{"compound": "Ta2Nb3Mo2", "space_group": "C2/m", "method": "r²SCAN", "energy above the convex hull [meV/atom]": 27, "energy of cohesion [eV per atom]": 6.73, "density of states at the Fermi level [per eV per atom]": 0.91, "unrenormalised electronic heat capacity coefficient [mJ/(mol K²)]": 15.05, "ρ [g/cm^3]": 11.44, "E_form (SOC) [eV per atom]": -0.091}
{"compound": "Mg2Zr2Ag", "space_group": "I4/mmm", "method": "r²SCAN", "energy above the convex hull [meV/atom]": 2, "energy of cohesion [eV per atom]": 3.63, "density of states at the Fermi level [per eV per atom]": 0.64, "unrenormalised electronic heat capacity coefficient [mJ/(mol K²)]": 7.50, "ρ [g/cm^3]": 5.33}
{"compound": "In₃Au₂AgY₂Sr", "space_group": "Amm2, #38", "method": "r²SCAN", "energy above the convex hull [meV/atom]": 34, "energy of cohesion [eV per atom]": 3.69, "density of states at the Fermi level [per eV per atom]": 0.40, "unrenormalised electronic heat capacity coefficient [mJ/(mol K²)]": 8.46, "ρ [g/cm^3]": 8.60, "E_form (SOC) [eV per atom]": -0.712}
{"compound": "AlIn₂Pt₉", "space_group": "P4/mmm, #123", "method": "r²SCAN", "energy above the convex hull [meV/atom]": 7, "energy of cohesion [eV per atom]": 5.49, "density of states at the Fermi level [per eV per atom]": 0.71, "unrenormalised electronic heat capacity coefficient [mJ/(mol K²)]": 19.9, "ρ [g/cm^3]": 17.75, "E_form (SOC) [eV per atom]": -0.495}
{"compound": "GaY₂Si", "space_group": "Amm2, #38", "method": "r²SCAN", "energy above the convex hull [meV/atom]": 0.0, "energy of cohesion [eV per atom]": 4.80, "density of states at the Fermi level [per eV per atom]": 0.33, "unrenormalised electronic heat capacity coefficient [mJ/(mol K²)]": 3.12, "ρ [g/cm^3]": 5.02}
{"compound": "AuAl₂ phase", "method": "r²SCAN", "relative formation volume ΔVf/V_elements [%]": 9.94, "heat of formation (ΔH_form) [kJ/mol]": -139.92, "energy above competing phases [kJ/mol]": -61.83, "modulus of elasticity in tension [GPa]": 121.100, "incompressibility [GPa]": 118.5, "isotropic shear modulus G [GPa]": 45.5}
{"compound": "Ir₂RuSi₂", "space_group": "P3̄m1, #164", "system": "(0001) slab, thickness t = 10.2 Å", "method": "PBEsol+DMFT", "electronic specific-heat coefficient γ [mJ/(mol K²)]": 7.615}
{"compound": "Pd₂SrSb", "space_group": "R3̄m, #166", "method": "r²SCAN", "energy above the convex hull [meV/atom]": 50, "energy of cohesion [eV per atom]": 3.94, "density of states at the Fermi level [per eV per atom]": 0.44, "unrenormalised electronic heat capacity coefficient [mJ/(mol K²)]": 4.16, "ρ [g/cm^3]": 7.34, "E_form (SOC) [eV per atom]": -0.795}